r2SCAN with spin–orbit coupling gives electrons in the conduction band of V2MoO8 (No. 12) (remark: The undoped crystal's own electrons and holes change the coefficient by 10 μV/K or more up to 10¹⁹ per cm³ at 300 K, up to 10¹⁹ at 600 K and up to 10²⁰ at 900 K, and the second set's often at heavier doping and lower temperature too. Those values hang on the gap, and on giving electrons and holes the same relaxation time. r2SCAN usually makes a gap too narrow) a maximum PF/τ at 600 K with a Seebeck coefficient of at least 100 μV/K in magnitude of 7.9 ×10¹⁰ W/(m K² s). HSE06 with spin–orbit coupling gives electrons in the conduction band of AgBiMo2O8 (No. 82) a maximum PF/τ at 300 K of 10 ×10¹⁰ W/(m K² s), a maximum PF/τ at 600 K of 25 ×10¹⁰ W/(m K² s) and a maximum PF/τ at 900 K of 35 ×10¹⁰ W/(m K² s).